First-principles data

Sc5As4S (Immm, no. 71) by DFT-r2SCAN → bulk elastic modulus 94 GPa
Cs2Ca2NpO6 (C2/m, no. 12) by DFT-r2SCAN → average electron effective mass 16.00 m_0
Ba2BiHfO6 (I4/m, no. 87) by DFT-r2SCAN → Ba-site V_zz -6.29 ×10²¹ V/m², EFG asymmetry (Ba) 0.00, Ba quadrupolar coupling magnitude 35.9 MHz, Ba NQR frequency ν_NQR (highest line) 17.9 MHz, Bi-site V_zz 0.97 ×10²¹ V/m², EFG asymmetry (Bi) 0.00
Ti3ZnB4 (P-6m2, no. 187) by DFT-r2SCAN → magnetization M 0.00 μ_B/atom
CaMgO2 (Pmmn, no. 59) by DFT-HSE06 → theoretical bandgap 5.95 eV
CaC2O4 (Pmna, no. 53), interstitial H by DD-RSH-CAM → transition level ε(+1/0) measured from the VBM 5.53 eV, transition level ε(+1/0) measured down from the CBM 2.96 eV, transition level ε(0/-1) measured from the VBM 5.71 eV, transition level ε(0/-1) measured down from the CBM 2.78 eV
Hf3ZrC2S2 (P-6m2), P-6m2 order with 20% unlike pairs by PET-OMat-S (machine-learned potential) → Hill shear modulus 120.5 GPa, Hill Young's modulus E_H 289.7 GPa, Γ-point frequency of the computational cell's topmost phonon branch 591.4 1/cm, configurational energy (P3m1 ordering taken as zero) -0.068 meV/atom, Poisson's ratio ν_H in the Hill approximation 0.202, longitudinal acoustic velocity (polycrystalline average) 5.733 km s⁻¹
AuScO2 (R-3m, no. 166), calculated at 600 K by DFT-r2SCAN → median mean free path of heat-carrying phonons 14 nm, median group velocity of heat-carrying phonons 3.0 km s⁻¹, thermal-conductivity-weighted median phonon lifetime 4.6 ps